r2SCAN+rVV10 gives Pd(111) deposited on BaO(110) (remark: this method failed a lab check: a work of adhesion's change between two substrates) a work of interfacial separation per unit area of 1.43 J/m², a min(W_sep, 2γ_metal) of 1.43 J/m² and a wetting angle θ of 104 degrees. r2SCAN+rVV10 gives NbSe3(10-1)/HfTe3(001) an interface separation energy of 0.29 J/m², a minimum distance across the interface d_min of 3.44 Å and a ΔΦ (film relative to the substrate) of -0.39 eV. r2SCAN+rVV10 gives Y2C(0001)/Mo2N(001) an interface separation energy of 2.94 J/m², a minimum distance across the interface d_min of 2.51 Å and a ΔΦ (film relative to the substrate) of 0.326 eV. r2SCAN+rVV10 gives Fm-3m Au(111) on P63mc CdBr2(0001) [4H polytype] (remark: this method failed a lab check: work of separation) an interface separation energy of 0.373 J/m². r2SCAN+rVV10 predicts that Zr(10-10)/Zn2SnO4(101) [spinel (111)] (remark: this method failed a lab check: work of separation) has an interface separation energy of 3.21 J/m². r2SCAN+rVV10 predicts that Bi2O3(010)/Te(10-10) has an interface separation energy of 0.33 J/m², a minimum distance across the interface d_min of 2.38 Å and an interface dipole barrier of -0.56 eV. r2SCAN+rVV10 predicts that AuSn(0001)/Au2O3(010), coincidence cell 2 (remark: this method failed a lab check: work of separation) has an interface separation energy of 2.62 J/m². r2SCAN+rVV10 predicts that K2HgO2(001)/GaAs(110) has an interface separation energy of 0.185 J/m², a minimum distance across the interface d_min of 3.35 Å and an interface dipole barrier of -0.803 eV. r2SCAN+rVV10 gives the VCl3 homobilayer a separation work of 0.205 J/m², a tangential interface stiffness (K_t) of 11.3 GPa/nm and a van der Waals gap (nucleus to nucleus) of 3.06 Å. r2SCAN+rVV10 predicts that Ca3BiN(110)/GaAsO4(01-12) has an interface separation energy of 1.50 J/m² and a minimum distance across the interface d_min of 1.84 Å. r2SCAN+rVV10 predicts that TiB2(0001)/Y2C(0001) has an interface separation energy of 4.49 J/m², a minimum distance across the interface d_min of 2.59 Å and a ΔΦ (film relative to the substrate) of 2.13 eV. r2SCAN+rVV10 gives ZrB2(0001)/CeO2(111) (remark: this method failed a lab check: work of separation) an interface separation energy of 3.25 J/m².